P on Al's site in amorphous Al2O3 (mean over sites) was studied in HSE06 (remark: this method failed its lab check; a learned potential made the glass), where its effective correlation energy U for charge state +1 equals -1.77 eV and its effective correlation energy U for charge state 0 equals 3.03 eV.